formula & space group & method & result \\
\hline
Ag2Al & Cmmm & LDA & unit-cell volume 189.1 Å³; number of atoms in the cell 12 \\
Ru2CoNi2Al3 & R3m & PBEsol & unit-cell volume (hexagonal axes) 292.4 Å³; number of atoms in the cell 24; volume per atom 12.18 Å³ \\
AlMn$_{2}$Si & P4/mmm, no. 123 & r²SCAN+rVV10 & unit-cell volume (4 atoms) 46.30 Å³ \\
SnAlPt & F$\bar{4}$3m, no. 216 & PBEsol & unit-cell volume 233.2 Å³; number of atoms in the cell 12 \\
MgMoO4·H2O & P-1 & r²SCAN & unit-cell volume 211.9 Å³; number of formula units Z 2 \\
W & I4/mmm & PBEsol & unit-cell volume 32.11 Å³; number of atoms in the cell 2 \\
Ag$_{3}$NaF$_{4}$ & Pmmn, no. 59 & r²SCAN & unit-cell volume (16 atoms) 256.8 Å³; volume per atom 16.05 Å³ \\
Ca$_{3}$As$_{2}$ & P6$_{3}$/mmc, no. 194 & HSE06 & unit-cell volume 331.0 Å³; number of atoms in the cell 10 \\
HfCs$_{2}$Cl$_{6}$ & Fm$\bar{3}$m, no. 225 & PET-MAD-S 1.6 (machine-learned potential) & unit-cell volume 1144 Å³; number of atoms in the cell 36 \\
InHf$_{2}$C MAX phase & - & optB86b-vdW & unit-cell volume (Z = 2) 139.8 Å³; volume per atom 17.47 Å³ \\
AlCdBSe$_{4}$ & I$\bar{4}$, no. 82 & r²SCAN+rVV10 & unit-cell volume (14 atoms) 328.6 Å³ \\
WMoRu6 & P-6m2 & GAM & unit-cell volume (8 atoms) 113.3 Å³; volume per atom 14.17 Å³ \\
Al$_{3}$AuLa & I4mm, no. 107 & r²SCAN & unit-cell volume (Z = 2) 208.5 Å³ \\
O & Cmcm, no. 63 & rev-vdW-DF2 & unit-cell volume 93.55 Å³; number of atoms in the cell 8 \\
BiLi$_{3}$Br$_{6}$ & C2, no. 5 & r²SCAN & unit-cell volume (20 atoms) 544.8 Å³ \\
MnFeCo3Ni3 & P4mm & MEAM (force field) & unit-cell volume (Z = 1) 89.83 Å³; volume per atom 11.23 Å³ \\